| compound | symmetry | method | total spin moment [μB/formula unit] |
|---|---|---|---|
| RbNaBa2Cl6 | Fm-3m | PBEsol | 0.00 |
| Li<sub>11</sub>Mg<sub>2</sub>N<sub>5</sub> | R3m, rhombohedral | r²SCAN | 0.00 |
| Co<sub>3</sub>ZnIn<sub>2</sub> | P4/mmm, tetragonal | r²SCAN | 0.00 |
| K<sub>2</sub>MgSn | Cmcm, orthorhombic | r²SCAN | 0.00 |